Simulation summary

r²SCAN predicts that MnLiSe2 in P-3m1, #164 (remark: the magnetic order is undecided) has a net magnetic moment of 4.0 μB per formula unit.

r2SCAN+D4 predicts that H2SO4 in C2/c, #15 has a net magnetic moment of 0.00 μB per formula unit.

GGA-PBE gives rock-salt AgCl a net magnetic moment of 0.00 μB per formula unit.

r2SCAN+U+rVV10 predicts that WNaCs2Cl6 in Fm-3m, #225 has a net magnetic moment of 0.00 μB per formula unit.

r²SCAN predicts that LiNbO3-type OsLiO3 has a net magnetic moment of 0.00 μB per formula unit.

TASK predicts that SnMnInTlI6 in R3, #146 (remark: another spin order may be lower) has a net magnetic moment of 5.0 μB per formula unit.

HSE06+D3 gives BiSbTe3 in Pnma, #62 a net magnetic moment of 0.00 μB per formula unit.

r2SCAN+U predicts that Mo5Cr3Li4O16 in Cm, #8 has a net magnetic moment of 16.00 μB per formula unit.

r²SCAN predicts that Sc3Y in Pmm2, #25 has a net magnetic moment of 2.74 μB per formula unit.

r²SCAN gives CoFeB2 in P2_1/m, #11 (remark: other calculations of this phase find no net moment) a net magnetic moment of 1.19 μB per formula unit.

r²SCAN gives HfFeMnSi2 in I-4m2, #119 (remark: another spin order may be lower) a net magnetic moment of 4.75 μB per formula unit.

r²SCAN predicts that AlNiTi in Cmcm, #63 has a net magnetic moment of 1.06 μB per formula unit.

GGA-PBEsol predicts that Cr2Tl4F2ICl5 in C2/m, #12 (remark: another spin order may be lower) has a net magnetic moment of 7.90 μB per formula unit.

DFT-LDA gives L21 AlCo2Mn a net magnetic moment of 4.00 μB per formula unit.

r²SCAN gives Mn4TiHf in F-43m, #216 (remark: doubtful) a net magnetic moment of 4.51 μB per formula unit.

r²SCAN predicts that Pb2CoLa6 in Fm-3m, #225 has a net magnetic moment of 0.00 μB per formula unit.

r²SCAN predicts that IrFe2Si in P4mm, #99 has a net magnetic moment of 5.03 μB per formula unit.

r²SCAN gives Pt3Mn2Ca in P6/mmm, #191 a net magnetic moment of 0.00 μB per formula unit.

r2SCAN+rVV10 gives BiMn2ThN in Cmcm, #63 a net magnetic moment of 0.00 μB per formula unit.

r2SCAN+rVV10 gives YCuZnAs2 in P3m1 a net magnetic moment of 0.00 μB per formula unit.

GGA-PBEsol gives Y4LaBaO8 in Pmn2_1, #31 a net magnetic moment of 0.00 μB per formula unit.

HSE predicts that Ba2IrO4 in P2/m (remark: another spin order may be lower) has a net magnetic moment of 1.00 μB per formula unit.

r²SCAN gives HgSr2P2 in I4/mmm, #139 a net magnetic moment of 0.00 μB per formula unit.

HSEsol gives Ge38BiSb7I8 in R3 a net magnetic moment of 0.00 μB per formula unit.

GGA-PBE gives full-Heusler Fe2TaAl in Fm-3m a net magnetic moment of 0.00 μB per formula unit.

r²SCAN gives Li3Pd4Cu2 in P-3m1 a net magnetic moment of 0.00 μB per formula unit.

r²SCAN predicts that full-Heusler SnTiFe2 has a net magnetic moment of 0.00 μB per formula unit.

HSE gives FeNaO6Cl in P312, #149 (remark: another spin order may be lower) a net magnetic moment of 2.00 μB per formula unit.

r2SCAN+U gives AcVAsO6 in P312 a net magnetic moment of 0.00 μB per formula unit.

r²SCAN gives TaCu in P4/nmm a net magnetic moment of 0.00 μB per formula unit.

r2SCAN+U gives Zn2NiSeO6 in C2/c (remark: the magnetic order is undecided) a net magnetic moment of 2.0 μB per formula unit.

r2SCAN+rVV10 gives PuCl4 in P2/c, #13 a net magnetic moment of 4.0 μB per formula unit.